formula  symmetry  method  remark  result  experiment
NiAl₃  P6̄m2  EAM (force field)  doubtful: it relaxed to a cell whose proportions differ from the given one's by over 8%  volume 15.4 Å³/atom  -
InGa2P3  I-4m2  GGA-PBEsol  -  density 4.416 g/cm³; mean distance to the nearest neighbour 2.394 Å; lattice constant a 3.940 Å; lattice constant c 16.82 Å; mean distance from the P site to its 4 nearest neighbours 2.419 Å  -
TmWIr₆  P4/mmm  r²SCAN  4f moments left out  net magnetic moment 0.00 μB/atom  -
Lu₂Ni₂Al  Immm  r²SCAN  -  net magnetic moment 0.00 μB/atom  -
RbAs₄O₆Br  F4̄3m  r2SCAN+rVV10  -  net magnetic moment 0.00 μB/atom  -
Ta₂RhCu  I4/mmm  GGA-PBEsol  -  bulk modulus 227 GPa  -
PF₅  P6₃/mmc  r2SCAN+D3  -  density 2.70 g/cm³  -
TlMn₃O₆  C2/m  HSE  -  calculated band gap 1.88 eV  -
SrOsSi  P4/nmm  r²SCAN  -  density 6.74 g/cm³; cohesive energy 5.33 eV/atom; states at Fermi level 0.31 per eV per atom  -
Ge₃Te₂I₂  R3̄m  r2SCAN+rVV10  -  formation energy -0.13 eV/atom  -
NaCl-type NaI  -  GGA-PBEsol  -  bulk modulus 17 GPa  bulk modulus 15.1 GPa (NaCl structure, 298 K, adiabatic)
(As₄S₄)₂(SCl₂)  P1  r2SCAN+D4  -  density 3.05 g/cm³; energy above competing phases 115 meV/atom  -
Bi13O20  R3  r2SCAN+rVV10  -  density 9.44 g/cm³; energy above competing phases 21 meV/atom; cohesive energy 4.04 eV/atom  -
Fe3O4F  P-1  r2SCAN+U  -  calculated band gap 2.01 eV  -
BaSr₅O₆  Cmmm  HSE  -  volume 17.9 Å³/atom  -
CdSeO₃  Pnma  GGA-PBE  -  density 5.56 g/cm³; energy above competing phases 13 meV/atom; cohesive energy 3.53 eV/atom  -
CuAu-type NiPt  -  GGA-PBE  -  density 15.71 g/cm³; energy above competing phases -27 meV/atom; cohesive energy 5.24 eV/atom; states at Fermi level 1.47 per eV per atom  -
TbBiTe₃  R3m  derived from perturbation theory for the dielectric response (r2SCAN)  -  largest principal refractive index 3.83; mean Born charge of Bi 4.48 e  -
ordered Ba₀.₅Sr₀.₅MoO₄  P3̄m1  HSE  -  volume 20.2 Å³/atom  -
LiMnSb  P3̄m1  r²SCAN  -  net magnetic moment 0.00 μB/atom  -
CsSnI₃  Pnma  r2SCAN+rVV10  -  density 4.42 g/cm³; cohesive energy 2.73 eV/atom  -
Hf₂TaNi₄  I4/mmm  r²SCAN  -  formation energy -0.27 eV/atom  -
TeSeO₄  P4̄  r²SCAN  -  calculated band gap 3.41 eV  -
(0 0 1) MoS₃ surface  P2₁/m  r2SCAN+rVV10  perhaps lowered by a distortion  surface energy 0.17 J/m2  -
(1 3 3) Th₂Ru₃Os₂B₄ surface  Fmmm  r²SCAN  -  surface energy 2.16 J/m2  -
WMo2Ru  Fm-3m  PET-OMAD-S (machine-learned potential)  -  volume 15.0 Å³/atom  -
PtCuAl  P3m1  r²SCAN  -  lowest optical phonon at the zone centre (negative if imaginary) 85.22 cm⁻¹; resistivity from phonons at 300 K (in the basal plane) 9.725 μΩ cm; resistivity from phonons at 300 K (along c) 7.859 μΩ cm; electron-phonon coupling constant λ 0.399; electrons' mean free path at 300 K 9.832 nm  -
PaBeSi  P6₃/mmc  r²SCAN  -  density 8.62 g/cm³; energy above competing phases -69 meV/atom; cohesive energy 5.41 eV/atom; states at Fermi level 0.79 per eV per atom  -
ThZr(CN₂)N₂  R3m  r²SCAN  -  net magnetic moment 0.00 μB/atom  -
Ge in Si(001) (strain −2.3%, Δμ_Sb = −0.25 eV)  -  r²SCAN  -  surface energy 0.600 J/m²; clearing potential -1.01 eV; distance to a phase boundary 0.76 eV; segregation energy -0.0448 eV  -
cubic perovskite CsMnF₃  -  r²SCAN  -  density 5.03 g/cm³; energy above competing phases -19 meV/atom; cohesive energy 4.29 eV/atom  -
beta-cristobalite SiO2  I-42d  PBE+D3(BJ)  -  calculated band gap 6.48 eV  SiO2 (amorphous, fused silica): band gap 9.0 eV (298 K)